DFT results

[r²SCAN with HSE06 band edges] BaSi7N10 (Pc), Si-on-N antisite defect (Si_N), on the 2a site, fractional coordinates 0.22, 0.16, 0.34 (remark: further charges may be stable): transition level ε(0/-) measured from the VBM = 3.15 eV, transition level ε(0/-) measured down from the CBM = 2.13 eV
[PBE0] alpha-Al2O3 (R-3c), Hf on Al's site next to Si on Al's site: transition level ε(2+/0) measured from the VBM = 5.85 eV, transition level ε(0/2-) measured from the VBM = 7.76 eV
[r²SCAN with HSE06 band edges] Cu6As4S9 (P1), N on S's site, site 1a at 0.25 0.49 1.01: transition level ε(0/-) measured from the VBM = 0.04 eV, transition level ε(0/-) measured down from the CBM = 1.07 eV
[HSE06 hybrid DFT] InAl2As3 (Cc), Mg on In's site: transition level ε(0/-) measured from the VBM = 0.04 eV, transition level ε(0/-) measured down from the CBM = 1.99 eV
[HSE06 hybrid DFT] hafnon (HfSiO4), Ti dopant on a Hf site (Ti_Hf): transition level ε(+/0) measured from the VBM = 0.10 eV, transition level ε(+/0) measured down from the CBM = 7.14 eV, transition level ε(0/-) measured from the VBM = 3.79 eV, transition level ε(0/-) measured down from the CBM = 3.45 eV, transition level ε(-/2-) measured from the VBM = 6.37 eV, transition level ε(-/2-) measured down from the CBM = 0.87 eV
[DD-RSH-CAM] Tb3CuSnS7 (P63), vacant Cu site (Va_Cu) (remark: 4f levels left out): transition level ε(+/-) measured from the VBM = 0.81 eV, transition level ε(+/-) measured down from the CBM = 2.15 eV
[HSE06 hybrid DFT] CdIn2GeAs4 (I-42m), C on As's site: transition level ε(0/-) measured from the VBM = 0.02 eV, transition level ε(0/-) measured down from the CBM = 0.45 eV
[HSE06 hybrid DFT] wurtzite GaN (P63mc), W on Ga's site (remark: further charges may be stable): transition level ε(3+/2+) measured from the VBM = 1.44 eV, transition level ε(3+/2+) measured down from the CBM = 1.76 eV, transition level ε(2+/+) measured from the VBM = 1.90 eV, transition level ε(2+/+) measured down from the CBM = 1.29 eV
[r2SCAN meta-GGA] monoclinic ZrO2 (P21/c), interstitial H: transition level ε(+/-) measured from the VBM = 3.23 eV
[HSE06 hybrid DFT] Bi2PdZrO6 (C2), vacant O site (Va_O), multiplicity 4, Wyckoff letter c, fractional position 0.09, 0.2, 0.3 (remark: further charges may be stable): transition level ε(2+/+) measured from the VBM = 1.52 eV, transition level ε(2+/+) measured down from the CBM = 1.10 eV, transition level ε(+/0) measured from the VBM = 1.61 eV, transition level ε(+/0) measured down from the CBM = 1.01 eV
[r²SCAN+rVV10 with HSE06 band edges] orthorhombic Sb2Se3, As dopant on a Se site (As_Se), multiplicity 4, Wyckoff letter c, fractional position 0.37, 0.25, 0.55: transition level ε(+/-) measured from the VBM = 0.57 eV, transition level ε(+/-) measured down from the CBM = 0.83 eV
[HSE06 hybrid DFT] Li7TaO6 (R3), Ti dopant on a Ta site (Ti_Ta): transition level ε(0/-) measured from the VBM = 1.21 eV, transition level ε(0/-) measured down from the CBM = 4.89 eV, transition level ε(-/2-) measured from the VBM = 5.55 eV, transition level ε(-/2-) measured down from the CBM = 0.55 eV